First-principles data

Task: estimate the r²SCAN result for PdPt<sub>2</sub>Au<sub>8</sub> [C2/m, No. 12].
Answer: colour CIELAB (L*) 81, colour CIELAB (a*) 1, colour CIELAB (b*) 4 and colour CIELAB (C*) 4

Q: What does r²SCAN with spin–orbit coupling give for holes in NaCd4P3 [R-3m] (remark: The undoped crystal's own electrons and holes change the coefficient by 10 μV/K or more up to 10¹⁸ per cm³ at 600 K and up to 10¹⁹ at 900 K, and the second set's often at heavier doping and lower temperature too. Those values, of which some even have their sign reversed, hang on the gap, and on giving electrons and holes the same relaxation time. r2SCAN usually makes a gap too narrow. HSE06 gives these bands a gap of 0.65 eV)?
A: The Seebeck coefficient at 600 K (doping 1e+18 per cm³) is 246 μV/K, the Seebeck coefficient at 600 K (doping 1e+19 per cm³) is 377 μV/K, the Seebeck coefficient at 600 K (doping 1e+20 per cm³) is 193 μV/K and the Seebeck coefficient at 600 K (doping 1e+21 per cm³) is 74 μV/K.

Q: What does r²SCAN give for Ag2V2O7 [C2/m]?
A: The energy above hull is 89 meV/atom, the cohesive energy is 4.78 eV/atom and the density is 4.73 g/cm³.

Measurements on Na2Ti3O7 (P21/m) find an optical gap of 3.7 eV (pristine, undoped, UV-vis diffuse reflectance).
Task: estimate the HSE06 result for Na2Ti3O7 [P21/m].
Answer: calculated band gap 4.81 eV

Q: What does r²SCAN give for the complex formed by a C-on-Ga substitution and a Sc-on-Ga substitution in GaN?
A: The transition level above valence band (+2/+1) is -0.09 eV and the transition level above valence band (+1/0) is 2.49 eV.

Task: estimate the r²SCAN result for MgGaF5 [C2221] (at 600 K).
Answer: median free path (heat carriers) 15 nm, median speed (heat carriers) 3.1 km/s and median lifetime (heat carriers) 4.1 ps

Q: What does WC give for CdSn<sub>4</sub>Se<sub>5</sub> [I4/mmm, No. 139]?
A: The density of states within about 0.2 eV of the Fermi level is 0.090 states/eV per atom.

Task: estimate the r²SCAN result for La<sub>8</sub>PtAu<sub>2</sub> [C2/m, No. 12].
Answer: absorption of a small sphere in water (400 to 700 nm) 20 μm²/μm³ and absorption of a small sphere in water (700 to 1350 nm) 3.8 μm²/μm³

Q: What does PBEsol give for ordered ZnGa<sub>1.5</sub>Al<sub>0.5</sub>O<sub>4</sub> [R-3m, No. 166]?
A: The lowest optical phonon at the zone centre (negative if imaginary) is 127.6 cm⁻¹, the mean electronic relative permittivity is 4.046, the long-wavelength refractive index (mean over directions) is 2.011 and the birefringence (extraordinary less ordinary index) is -0.021.

Q: What does r²SCAN+U+rVV10 give for Tl<sub>2</sub>Mn<sub>3</sub>Cl<sub>8</sub> [C2/m, No. 12]?
A: The rms displacement at 298 K (Cl, a) is 0.165 Å, the rms displacement at 298 K (Cl, b) is 0.156 Å and the rms displacement at 298 K (Cl, c) is 0.156 Å.

Task: estimate the revPBE result for pyrochlore La2Hf2O7 [Fd-3m] (remark: the highest polar mode's).
Answer: TO phonon at Γ 464 cm⁻¹

Q: What does r²SCAN give for amorphous Cu<sub>0.59</sub>Zr<sub>0.41</sub> (remark: a learned potential made the glass)?
A: The Kubo-Greenwood resistivity at 300 K is 173 μΩ cm.

Task: estimate the r²SCAN result for NbSbO<sub>4</sub> [Cm, No. 8].
Answer: electron mass (along b) 0.69 m_e, electron mass (along c) 0.75 m_e and electron mass (normal to the bc plane) 7.5 m_e

Q: What does r²SCAN give for SrPt<sub>2</sub>AlSn [P2<sub>1</sub>/m, No. 11]?
A: The unscreened plasma energy of free electrons is 4.66 eV, the least unscreened plasma energy over polarisations is 3.90 eV, the lowest plasmon is 12.72 eV, the plasmonic quality −ε1/ε2 at 633 nm is 0.60, the sunlight absorbed by an opaque piece is 34 % and the daylight through a 10 nm film is 38 %.

Task: estimate the r²SCAN result for VCr2Ge [P42/mmc].
Answer: absorption of a small sphere in water (400 to 700 nm) 10 μm²/μm³ and absorption of a small sphere in water (700 to 1350 nm) 3.3 μm²/μm³

Q: What does r²SCAN give for Gd5Au2Sb [I4/mcm]?
A: The plasma frequency is 2.18 eV, the rms Fermi velocity is 2.35 ×10⁵ m/s, the resistivity times mean free path is 27.4 ×10⁻¹⁶ Ω m², the lowest plasma frequency is 1.65 eV, the highest plasma frequency is 2.40 eV and the resistivity times mean free path along best axis is 23.9 ×10⁻¹⁶ Ω m².

Q: What does r²SCAN give for Li<sub>4</sub>TaN<sub>3</sub> [Ibca, No. 73]?
A: The mean on site force constant (Li) is 78 N/m, the mean on site force constant (Ta) is 645 N/m and the mean on site force constant (N) is 249 N/m.

Q: What does r²SCAN give for Na2AcInS4 [Imma]?
A: The electrons per atom (filled shells, S 3p) is 4.8 and the band centre from the valence band top (filled shells, S 3p) is -1.31 eV.

Task: estimate the r²SCAN result for the 119Sn Mössbauer spectrum of ordered BaMg<sub>0.5</sub>Zn<sub>1.5</sub>Sn<sub>2</sub> [P-4m2, No. 115].
Answer: mean isomer shift against CaSnO3 or SnO2 2.05 mm/s

Task: estimate the r²SCAN result for TiPdPb [F-43m].
Answer: elastic constant (C11) 162 GPa, elastic constant (C12) 97.5 GPa and elastic constant (C44) 47.8 GPa

Task: estimate the r²SCAN result for Ag6CrO8Si [I4_1/amd] (at 300 K).
Answer: lattice thermal conductivity 1.1 W/(m K), isotopically pure lattice thermal conductivity 1.1 W/(m K), lattice thermal conductivity in 100 nm grains 1.0 W/(m K), lattice thermal diffusivity 0.45 mm²/s and isochoric heat capacity 2.40 MJ/(m³ K)

Q: What does r²SCAN give for Sc7Rh2Te2 [Imm2]?
A: The interband ε2 (3 eV) is 12 and the interband ε2 (5 eV) is 7.3.

Q: What does r²SCAN+rVV10 shifted to the HSE06 gap give for BaMg<sub>2</sub>Bi<sub>2</sub> [Fddd, No. 70]?
A: The calculated onset above band gap is 0.49 eV, the onset of direct absorption at 10 per μm is 1.88 eV, the direct absorption at 589 nm is 21 per μm and the efficiency of an ideal solar cell 0.5 μm thick by direct absorption is 17.3 %.

Task: estimate the HSE06 result for a random alloy of Bi1.917Cr0.083S3 [P1] (remark: The cell didn't keep the structure that is given, since its atoms moved up to 1.2 Å from their sites, so its values are those of a distorted form).
Answer: calculated band gap 1.93 eV